First-principles data

crystal  symmetry  functional  CBM exchange splitting (G0W0, HSE06 starting point) [eV]  splitting between majority- and minority-spin valence band edges in HSE06-based G0W0 [eV]
ScMoO₂  C2/c, monoclinic  G0W0@HSE06  0.00  0.00